formula	space group	method	wavenumber of the lowest-lying optical phonon at the Brillouin zone centre (negative if imaginary) [1/cm]
Ag2AuMg3	P4/mmm	EAM (force field)	79.28